DFT results

crystal; space group; theory; result
orthorhombic Cu₂GeSe₂S; Imm2; DFT (r2SCAN); unit cell volume (12 atoms) 245.4 Å³
monoclinic Sr₅MgSn₂O; Cm; DFT (PBEsol); unit cell volume (Z = 2) 527.7 Å³
trigonal InTlF₆; P3; hybrid DFT (HSE06); "unit cell volume 400.1 Å³; number of formula units Z 3"
hexagonal AgBaBi; P6̄m2; DFT (PBE); unit cell volume (3 atoms) 104.1 Å³